compound; symmetry; case; method; remark; result
CuBiIO₆; C2/c; -; r2SCAN; -; electron band mass 7.10 m_e
SnFe₂Ba₃O₉; P-3m1; -; r2SCAN; -; "Hill-averaged shear modulus GH 94.20 GPa; polycrystalline Young's modulus (Hill) 235.3 GPa; elastic stiffness c11 294.3 GPa; elastic stiffness c12 93.80 GPa; elastic stiffness c13 80.44 GPa; elastic stiffness c33 308.7 GPa"
Pt₆Rh₅V; Immm; -; r2SCAN; -; "V 3d projected DOS at the Fermi level (states/eV per V atom) 0.88; Rh 4d projected DOS at the Fermi level (states/eV per Rh atom) 1.45; Pt 5d projected DOS at the Fermi level (states/eV per Pt atom) 0.93"
Zn2Cd2Se2TeS; P1; -; r2SCAN; -; frequency of the lowest Γ-point optical mode (negative values denote imaginary frequencies) 51.32 cm-1
Ag₄Sr₂GeSb₃; P-4m2; -; r2SCAN+rVV10; -; "real part of the dielectric function at 633 nm 5.0; imaginary part of the dielectric constant at a wavelength of 633 nm 12"
Ni₆Pr₃Si₂; Im-3m; -; r2SCAN; -; "interband ε2 at 3 eV 14; interband ε2 at 5 eV 6.5"
Ag₂NiCoLa₆; R-3; -; r2SCAN; -; net spin moment 0.00 Bohr magnetons per atom
Th₄P₃N₂; C2/m; -; r2SCAN; -; electronic density of states at the Fermi level N(EF) 0.30 per eV per atom
CrYGe₃; P6₃/mmc; -; r2SCAN; -; K0 86 GPa
Ir3Te4S2; C2/m; -; r2SCAN; -; K0 106 GPa
In3O4I; P4/mmm; -; LDA; -; calculated band-gap energy 0.00 eV
RuSc₃Na₃O₈; R-3m; -; r2SCAN shifted to the HSE06 gap; -; "calculated excess of the optical onset over the energy gap 0.15 eV; optical absorption edge at 10 μm⁻¹ (direct transitions only) 3.46 eV; direct absorption coefficient at 589 nm 0.00 per μm; photovoltaic efficiency limit of a 0.5 μm film from direct optical transitions 7.0 %"
InZn₂Pt₂RhY₃; Amm2; -; r2SCAN; -; resistivity × MFP, worst axis 22.8 ×10⁻¹⁶ Ω m²
Rh₂MgCaGe₂; P-3m1; -; r2SCAN+SOC; -; volume 18.2 Å3/atom
Mg₂Zn₂SeTe₃; R3m; uniaxial strain ∥ [11-20]: -2%; r2SCAN; -; volume 29.1 Å3/atom
Sr4V4O11; C2; (001) surface; r2SCAN; may be polar; surface energy γ 1.19 J m-2